Computed values

## wurtzite AlN (P63mc)
TPSS results
unit-cell volume (Z = 2): 42.13 Å³

## tungsten nickel boride (W$_{2}$Ni$_{21}$B$_{6}$) (Fm$\bar{3}$m)
r2SCAN results
volume of the unit cell (116 atoms): 1121 Å³

## calcium rhodium oxide (CaRh$_{2}$O$_{4}$) (Pnma)
r2SCAN+rVV10 results
cell volume (28 atoms): 300.2 Å³

## iron indium nitride (Fe$_{7}$InN$_{2}$) (Fm$\bar{3}$m)
r2SCAN results
volume of the conventional unit cell: 456.0 Å³
number of formula units Z: 4
volume per atom: 11.40 Å³

## gallium aluminum nitride (GaAlN$_{2}$) (P3m1)
PBEsol results
unit-cell volume: 87.32 Å³
number of formula units Z: 2
volume per atom: 10.91 Å³

## PbS (lead monosulfide) (R$\bar{3}$m)
rev-vdW-DF2 results
cell volume V (hexagonal axes): 482.4 Å³
number of formula units Z: 9
volume per atom: 26.80 Å³

## ThFe2P2 (Pnma)
r2SCAN+rVV10 results
unit cell volume (20 atoms): 289.8 Å³

## SrUO$_{2}$(SeO$_{3}$)$_{2}$ (P$\bar{1}$)
HSE06+D3 results
volume of the unit cell (Z = 2): 380.2 Å³
volume per atom: 15.84 Å³

## calcium palladium oxide (Ca$_{5}$Pd$_{7}$O$_{12}$) (Pmma)
r2SCANh results
cell volume (48 atoms): 569.8 Å³

## NiCu2 (I4/mmm)
optPBE-vdW results
cell volume V: 70.10 Å³
number of formula units Z: 2
volume per atom: 11.68 Å³

## BaSrTi$_{2}$O$_{6}$ (BST 50/50) (I4mm)
SevenNet-0 (machine-learned potential) results
unit cell volume: 259.6 Å³
number of atoms in the cell: 20

## MoFe8 (I4/mmm)
PET-OMat-S (machine-learned potential) results
volume of the conventional unit cell: 200.6 Å³
number of formula units Z: 2
volume per atom: 11.14 Å³